Calculated properties

Fe$_{3}$GaSi$_{2}$ in P6/mmm, -0.8% (0001) biaxial strain by r2SCAN -> strain perpendicular to the (0001) plane 0.336 %
Fe6GaGe in P-6m2, -2% biaxial strain in the (0001) plane by r2SCAN -> strain perpendicular to the (0001) plane 1.035 %